{"formula": "Mn2RhAuN", "sg": "P4/mmm", "xc": "r2SCAN meta-GGA", "net moment [μB/atom]": 0.00}
{"formula": "Co2Au3In2Bi", "sg": "#25", "xc": "MGGAC", "net moment [μB/atom]": 0.41}
{"formula": "LaCu3Sc2O6", "sg": "#189", "xc": "r2SCAN meta-GGA", "net moment [μB/atom]": 0.00}
{"formula": "SrSn3O4", "sg": "#190", "xc": "HSE06 hybrid DFT", "net moment [μB/atom]": 0.00}
{"formula": "Mg3BiAs2P", "sg": "#156", "xc": "r²SCAN+rVV10", "net moment [μB/atom]": 0.00}
{"formula": "OsBr6Cl2", "sg": "#14", "xc": "r²SCAN+rVV10", "net moment [μB/atom]": 0.00}
{"formula": "NaO2", "sg": "#58", "xc": "r2SCAN meta-GGA", "net moment [μB/atom]": 0.00}
{"formula": "FePd2Au", "sg": "#123", "case": "spins up-up-down", "xc": "DFT-LDA", "net moment [μB/atom]": 0.28}
{"formula": "LaCoN2", "sg": "#122", "xc": "r2SCAN meta-GGA", "net moment [μB/atom]": 0.00}
{"formula": "InGaSe3", "sg": "#160", "xc": "r²SCAN+rVV10", "net moment [μB/atom]": 0.00}
{"formula": "CdAs2", "sg": "#164", "xc": "r²SCAN+D4", "net moment [μB/atom]": 0.00}
{"formula": "K3MnNp2Te6", "sg": "#12", "xc": "r²SCAN+rVV10", "net moment [μB/atom]": 1.00}
{"formula": "Y6C2N", "sg": "#12", "xc": "r²SCAN+rVV10", "net moment [μB/atom]": 0.11}
{"formula": "Zn4SeS3", "sg": "#160", "xc": "r2SCAN meta-GGA", "net moment [μB/atom]": 0.00}
{"formula": "santarosaite (CuB2O4)", "xc": "r2SCAN meta-GGA", "net moment [μB/atom]": 0.10}
{"formula": "La2Pd5Au12", "sg": "R-3m", "xc": "r2SCAN meta-GGA", "net moment [μB/atom]": 0.00}
{"formula": "Mn2Au3", "sg": "#139", "xc": "DFT (PBEsol)", "net moment [μB/atom]": 1.60}
{"formula": "MnFe3B4", "sg": "Pm", "xc": "r2SCAN meta-GGA", "net moment [μB/atom]": 1.07}
{"formula": "CoNi2Ir", "sg": "#8", "xc": "r2SCAN meta-GGA", "net moment [μB/atom]": 0.99}
{"formula": "CeTe2", "sg": "#129", "xc": "r²SCAN+rVV10", "net moment [μB/atom]": 0.00}
{"formula": "Na2CePuTe4", "sg": "#10", "xc": "r²SCAN+rVV10", "net moment [μB/atom]": 0.00}
{"formula": "HoIn3", "sg": "#221", "xc": "r2SCAN meta-GGA", "net moment [μB/atom]": 0.99}
{"formula": "WTi2Se6", "sg": "#162", "xc": "SCAN", "net moment [μB/atom]": 0.22}
{"formula": "CaVMnP2", "sg": "#119", "xc": "r2SCAN meta-GGA", "net moment [μB/atom]": 0.39}
{"formula": "Y4NCl5", "sg": "#12", "xc": "vdW-DF3-opt2", "net moment [μB/atom]": 0.00}
{"formula": "polydymite (Ni3S4)", "xc": "HSE06+D3", "remark": "D3 may have made this false", "net moment [μB/atom]": 0.00}
{"formula": "Y6Mn2In", "sg": "Immm", "xc": "r2SCAN meta-GGA", "net moment [μB/atom]": 0.00}
{"formula": "La2SiN3", "sg": "Cmce", "xc": "r2SCAN meta-GGA", "net moment [μB/atom]": 0.00}
{"formula": "Cs2Mg8SbAs5", "sg": "#123", "xc": "r2SCAN meta-GGA", "net moment [μB/atom]": 0.00}
{"formula": "CoNi4Ir", "sg": "#2", "xc": "r2SCAN meta-GGA", "net moment [μB/atom]": 0.98}
{"formula": "Cs3SbBr7", "sg": "#127", "xc": "r²SCAN+rVV10", "net moment [μB/atom]": 0.00}
{"formula": "VNi2Zn", "sg": "#225", "xc": "r2SCAN meta-GGA", "net moment [μB/atom]": 0.30}